DFT results

| crystal | space group | theory | remark | compression modulus [GPa] |
|---|---|---|---|---|
| CIN | No. 59 | SevenNet-l3i5+D3(BJ) (machine-learned potential) | doubtful: it relaxed to a cell whose proportions differ from the given one's by over 8% | 23 |
| V4Mn3Fe | No. 47 | r²SCAN | - | 98 |